[r2SCAN] Ca2Fe2Si2C (001) (space group C2/m), top layer Ca, then Si: outward relaxation of surface Ca atoms relative to the slab center = -0.05 Å
[r2SCAN] Al3O3N (100) (space group Pnma), top layer a half-occupied layer of AlON, then Al2O2, AlON and Al2O2: outward relaxation of surface N atoms relative to the slab center = 0.01 Å, outward relaxation of surface Al atoms relative to the slab center = -0.20 Å, outward relaxation of surface O atoms relative to the slab center = -0.03 Å
[r2SCAN] Sr3Ag4In4 (001) (space group Immm), top layer Ag, then 2 In: outward relaxation of surface Ag atoms relative to the slab center = -0.36 Å
[r²SCAN+rVV10] Bi2AsTe (0001) (space group R-3m), top layer a half-occupied layer of Te, then Bi: outward relaxation of surface Te atoms relative to the slab center = 0.04 Å
[r²SCAN+rVV10] Ba3TaAs3O (001) (space group Pnma), top layer Ba3As, then 2 As: outward relaxation of surface As atoms relative to the slab center = 0.05 Å
[r²SCAN+rVV10] In4Se3S2 (space group C2/m), (101) surface, ending in In4Se3S2 over In4Se3S2: outward relaxation of surface S atoms relative to the slab center = 0.18 Å
[r2SCAN] TmBe13 (110) (space group Fm-3c), top layer Be, then 2 Be: outward relaxation of surface Be atoms relative to the slab center = -0.19 Å
[r2SCAN] Tb5S7 (101) (space group C2/m), top layer S, then S, S and Tb: outward relaxation of surface S atoms relative to the slab center = -0.26 Å